According to r2SCAN+rVV10, VAg3Te4 (P-43m) has a lattice vibrational free energy at 50 K of 21 meV/atom, a lattice vibrational free energy at 100 K of 13 meV/atom, a lattice vibrational free energy at 200 K of -16 meV/atom, a lattice vibrational free energy at 298 K of -57 meV/atom, a lattice vibrational free energy at 600 K of -225 meV/atom and a lattice vibrational free energy at 1000 K of -507 meV/atom. According to r2SCAN+rVV10, SbBO3 (P21/c) has a lattice vibrational free energy at 50 K of 92 meV/atom, a lattice vibrational free energy at 100 K of 90 meV/atom, a lattice vibrational free energy at 200 K of 80 meV/atom, a lattice vibrational free energy at 298 K of 64 meV/atom, a lattice vibrational free energy at 600 K of -17 meV/atom and a lattice vibrational free energy at 1000 K of -176 meV/atom. According to r2SCAN+rVV10, K4(CO3)2·3H2O (C2/c) has a lattice vibrational free energy at 50 K of 146 meV/atom, a lattice vibrational free energy at 100 K of 144 meV/atom, a lattice vibrational free energy at 200 K of 134 meV/atom, a lattice vibrational free energy at 298 K of 117 meV/atom, a lattice vibrational free energy at 600 K of 38 meV/atom and a lattice vibrational free energy at 1000 K of -111 meV/atom. At the DFT-r2SCAN level, gadolinium oxytelluride (I4/mmm) shows a lattice vibrational free energy at 50 K of 43 meV/atom, a lattice vibrational free energy at 100 K of 39 meV/atom, a lattice vibrational free energy at 200 K of 21 meV/atom, a lattice vibrational free energy at 298 K of -7 meV/atom, a lattice vibrational free energy at 600 K of -130 meV/atom and a lattice vibrational free energy at 1000 K of -353 meV/atom. At the DFT-r2SCAN level, CuAl5S8 (F-43m) shows a lattice vibrational free energy at 50 K of 51 meV/atom, a lattice vibrational free energy at 100 K of 49 meV/atom, a lattice vibrational free energy at 200 K of 39 meV/atom, a lattice vibrational free energy at 298 K of 20 meV/atom, a lattice vibrational free energy at 600 K of -77 meV/atom and a lattice vibrational free energy at 1000 K of -264 meV/atom. According to DFT-r2SCAN, Na2C3O2 (C2/c) has a lattice vibrational free energy at 50 K of 93 meV/atom, a lattice vibrational free energy at 100 K of 91 meV/atom, a lattice vibrational free energy at 200 K of 80 meV/atom, a lattice vibrational free energy at 298 K of 62 meV/atom, a lattice vibrational free energy at 600 K of -27 meV/atom and a lattice vibrational free energy at 1000 K of -196 meV/atom. At the r2SCAN+U level, α-NaMnO2 (C2/m) shows a lattice vibrational free energy at 50 K of 63 meV/atom, a lattice vibrational free energy at 100 K of 61 meV/atom, a lattice vibrational free energy at 200 K of 54 meV/atom, a lattice vibrational free energy at 298 K of 38 meV/atom, a lattice vibrational free energy at 600 K of -47 meV/atom and a lattice vibrational free energy at 1000 K of -216 meV/atom. At the DFT-r2SCAN level, antiperovskite Ca3GeN shows a lattice vibrational free energy at 50 K of 36 meV/atom, a lattice vibrational free energy at 100 K of 33 meV/atom, a lattice vibrational free energy at 200 K of 15 meV/atom, a lattice vibrational free energy at 298 K of -13 meV/atom, a lattice vibrational free energy at 600 K of -140 meV/atom and a lattice vibrational free energy at 1000 K of -367 meV/atom. At the DFT-r2SCAN level, Cr4InAuS8 (F-43m) shows a lattice vibrational free energy at 50 K of 44 meV/atom, a lattice vibrational free energy at 100 K of 41 meV/atom, a lattice vibrational free energy at 200 K of 27 meV/atom, a lattice vibrational free energy at 298 K of 4 meV/atom, a lattice vibrational free energy at 600 K of -107 meV/atom and a lattice vibrational free energy at 1000 K of -314 meV/atom. According to DFT-r2SCAN, lead hydroxide chloride (Pnma) has a lattice vibrational free energy at 50 K of 98 meV/atom, a lattice vibrational free energy at 100 K of 93 meV/atom, a lattice vibrational free energy at 200 K of 73 meV/atom, a lattice vibrational free energy at 298 K of 45 meV/atom, a lattice vibrational free energy at 600 K of -77 meV/atom and a lattice vibrational free energy at 1000 K of -293 meV/atom. According to r2SCAN+rVV10, CuAg2PTe4 (I-4) has a lattice vibrational free energy at 50 K of 21 meV/atom, a lattice vibrational free energy at 100 K of 13 meV/atom, a lattice vibrational free energy at 200 K of -16 meV/atom, a lattice vibrational free energy at 298 K of -57 meV/atom, a lattice vibrational free energy at 600 K of -226 meV/atom and a lattice vibrational free energy at 1000 K of -510 meV/atom. At the r2SCAN+rVV10 level, InCdSbS (R3m) shows a lattice vibrational free energy at 50 K of 24 meV/atom, a lattice vibrational free energy at 100 K of 18 meV/atom, a lattice vibrational free energy at 200 K of -8 meV/atom, a lattice vibrational free energy at 298 K of -46 meV/atom, a lattice vibrational free energy at 600 K of -203 meV/atom and a lattice vibrational free energy at 1000 K of -471 meV/atom.